Task: estimate the r²SCAN+rVV10 result for LiMoS2 in P-1, no. 2.
Answer: magnetic moment 0.00 μB per atom

Task: estimate the r²SCAN+rVV10 result for PCl5 in C2/m, no. 12.
Answer: average volume of phosphorus atoms by Bader partitioning 6.4 Å³ and average volume of chlorine atoms by Bader partitioning 28.4 Å³

Q: What does HSE06 + SOC give for electrons as charge carriers in wurtz-kesterite Li2ZnSnSe4?
A: The Seebeck coefficient S at T = 900 K and doping concentration 1e+18 cm⁻³ is -610 μV K⁻¹, the Seebeck coefficient S at T = 900 K and doping concentration 1e+19 cm⁻³ is -416 μV K⁻¹, the Seebeck coefficient S at T = 900 K and doping concentration 1e+20 cm⁻³ is -246 μV K⁻¹ and the Seebeck coefficient S at T = 900 K and doping concentration 1e+21 cm⁻³ is -113 μV K⁻¹.

Q: What does DFT-r2SCAN give for Cs3Sm(PO4)2 in P-3m1, no. 164?
A: The conduction-band effective mass parallel to the ab plane is 0.68 m_e and the electron effective mass along the c axis is 0.66 m_e.

Q: What does DFT-r2SCAN give for YCo5P2 in Immm, no. 71?
A: The maximum spin moment within an atomic sphere is 1.02 μ_B.

Q: What does r²SCAN+rVV10 give for GeSbTe in Pnna, no. 52?
A: The ⟨q_Bader⟩(Ge) is 0.18 e, the ⟨q_Bader⟩(Sb) is 0.09 e and the ⟨q_Bader⟩(Te) is -0.27 e.

Q: What does DFT-PBEsol give for BaHfAs2 in P63/mmc, no. 194?
A: The lowest ω_opt(Γ) (< 0 if imaginary) is 49.89 cm⁻¹.

Task: estimate the DFT-r2SCAN result for La2Rh2Cu in C2/c, no. 15.
Answer: electric field gradient Vzz at La 10.1 ×10²¹ V/m², EFG asymmetry parameter η at the La site 0.69, absolute value of the nuclear quadrupole coupling constant of lanthanum 50.3 MHz, maximum lanthanum nuclear quadrupole resonance (NQR) frequency 10.2 MHz, electric field gradient Vzz at Rh 14.2 ×10²¹ V/m² and EFG asymmetry parameter η at the Rh site 0.92

Q: What does DFT-r2SCAN give for Sr3LaCu2O8 in Amm2?
A: The ε2^inter(0.5 eV) is 9.1, the ε2^inter(0.75 eV) is 4.1, the ε2^inter(1 eV) is 3.3, the ε2^inter(1.25 eV) is 3.2, the ε2^inter(1.5 eV) is 3.3 and the ε2^inter(2 eV) is 4.0.

Task: estimate the r²SCAN+rVV10 result for PuCBr in C2/m, no. 12.
Answer: calculated band gap 0.00 eV

Q: What does r²SCAN + SOC give for HfRhPt6 in P4/mmm?
A: The spin magnetisation is 0.19 T.

Task: estimate the r²SCAN+rVV10 result for Mg2Cd2O3(OH)2 in P-3m1, no. 164.
Answer: energy above the ground-state hull 32 meV atom⁻¹, atomisation energy per atom 4.15 eV/atom and density 5.39 g/cc

Q: What does r²SCAN+rVV10 give for LuPo in Fm-3m, no. 225?
A: The ⟨q_Bader⟩(Lu) is 1.51 e and the ⟨q_Bader⟩(Po) is -1.51 e.

Q: What does DFT-r2SCAN give for the AgBiMnTeO6 (011) surface in P21, no. 4?
A: The surface formation energy is 0.73 J/m2.

Q: What does DFT-HSE06 give for lithium on the zinc site in ordered ZnTe0.5Se0.5 in R3m, no. 160 (site 3a at 0 0 0.49)?
A: The trap level Et − Ev (0/−) is 0.06 eV and the trap depth Ec − Et (0/−) is 1.48 eV.

Task: estimate the optB86b-vdW result for K2NiF4-type Ca2SiO4 (+2% biaxial strain in the (100) plane).
Answer: lowest ω_opt(Γ) (< 0 if imaginary) 187.9 cm⁻¹

Task: estimate the r²SCAN+U result for RbFe(SeO4)2 in P321, no. 150.
Answer: opposite-spin valence band edge below the VBM 0.03 eV and spin splitting between the conduction band edges 1.69 eV

Q: What does r²SCAN with HSE06 band edges give for a magnesium vacancy defect in Li4Ca2MgSi2N6 in C2/m, no. 12?
A: The zero-phonon transition energy for electron capture by the q = -1 defect is 3.02 eV, the relaxation energy E_rel (electron capture, initial charge -1) is 0.60 eV, the ⟨ħω⟩ (e⁻ capture, initial q = -1) is 71 meV, the Huang–Rhys factor (lower bound) for electron capture in the -1 charge state is 8.4, the classical electron capture barrier for charge state -1 is 2.47 eV and the emission peak energy for radiative electron capture in charge state -1 is 2.43 eV.

Task: estimate the r²SCAN+rVV10 result for LiI in P63/mmc, no. 194.
Answer: energy offset between the first and second valence bands 0.00 eV

Task: estimate the r²SCAN+U shifted to the HSE06 gap result for BaV8O16 in P-1, no. 2.
Answer: principal refractive index at 589 nm (axis inclined 37° to c) 2.03, n(589 nm) at 31° from the a axis 2.22 and index of refraction at 589 nm along a principal axis tilted 30° from b 2.40

Task: estimate the DFT-r2SCAN result for Nd2Ir3Ge5 in Ibam, no. 72.
Answer: resistivity–mean free path product along the worst axis 34.0 ×10⁻¹⁶ Ω m²

Task: estimate the DFT-PBEsol result for Sc3Pd2Cu in P4/mmm, no. 123.
Answer: incompressibility 115 GPa

Task: estimate the LDA+SOC result for PdTl6 in P4/mmm, no. 123.
Answer: volume 25.2 A^3/atom

Q: What does DFT-HSE06 give for Si13C in Imm2?
A: The calculated minimum vertical band gap is 0.457 eV.